{"compound": "Ba2ZnHfS5", "space_group": "No. 36", "method": "r²SCAN and r²SCAN+rVV10", "static dielectric constant": 20.7}
{"compound": "Li6OTe2", "space_group": "P-3m1", "method": "PBEsol", "static dielectric constant": 16.1}
{"compound": "LaNbO4", "space_group": "No. 88", "method": "r²SCAN", "static dielectric constant": 16.8, "experiment": "LaNbO4 (C2/c): static permittivity 20 (ceramic, at microwave frequency)"}
{"compound": "ZrTiPt2Si2", "space_group": "No. 115", "system": "(100) in-plane biaxial strain of -2.4%", "method": "r²SCAN+D3(BJ)", "remark": "doubtful", "static dielectric constant": 20.0}
{"compound": "Na2HPO3·5H2O", "space_group": "No. 31", "method": "r²SCAN and r²SCAN+rVV10", "static dielectric constant": 4.4}
{"compound": "ferroelectric LiNbO3", "space_group": "R3c", "system": "+2% biaxial strain in the (0001) plane", "method": "PBEsol", "static dielectric constant": 43.1, "experiment": "unstrained LiNbO3 (R3c): static permittivity 28 (single crystal, 298 K, component along modulating field)"}
{"compound": "LaLuCu2O2Se2", "space_group": "No. 99", "system": "ε_biax = +2% in the (100) plane, all other strains zero", "method": "r²SCAN+D4", "static dielectric constant": 24.9}
{"compound": "Ba2Fe2O5", "space_group": "No. 74", "method": "r²SCAN+U and HSE06", "static dielectric constant": 27.6}